At the r2SCAN level, NaCe3GeS7 [P63] shows a K$_0$ of 63 GPa.

At the MACE-MPA-0 (machine-learned potential) level, Pt$_2$AuZn$_3$ [P4/mmm, tetragonal] shows a K$_0$ of 147 GPa.

According to PET-MAD-S 1.6 (machine-learned potential), Y$_3$Ru$_2$In [P4/mmm, tetragonal] has a K$_0$ of 86 GPa.

According to PBEsol, Er3Fe2Si3 [Cmcm] has a K$_0$ of 117 GPa.

At the r2SCAN level, Ti$_5$WZn$_2$ [I4/mmm, tetragonal] shows a K$_0$ of 129 GPa.

According to PBEsol, BaCa2Al [Cmcm] has a K$_0$ of 21 GPa.

At the r2SCAN+U level, Co$_3$Cr(PO$_4$)$_4$ [Pm, monoclinic] shows a K$_0$ of 71 GPa.

At the r2SCAN level, Sr$_3$MgPdO$_6$ [R-3c, rhombohedral] shows a K$_0$ of 118 GPa.

At the r2SCAN level, Cu$_6$ZnO$_8$ [Fm-3m, cubic] shows a K$_0$ of 152 GPa.

According to PBEsol, MgHgTe$_2$ [P3m1, trigonal] has a K$_0$ of 39 GPa.

According to SevenNet-0 (machine-learned potential), Pb$_3$Cd$_2$Se$_5$ [R-3m, rhombohedral] has a K$_0$ of 50 GPa.

At the r2SCAN level, Cu$_2$GaS$_3$ [Cc, monoclinic] shows a K$_0$ of 86 GPa.